PBEsol, from the Fermi surface run on KCa3N12 (space group P6/mmm) finished: mean plasma frequency = 2.22 eV
r²SCAN, from the Fermi surface run on W2C (space group Pbcn) finished: mean plasma frequency = 4.97 eV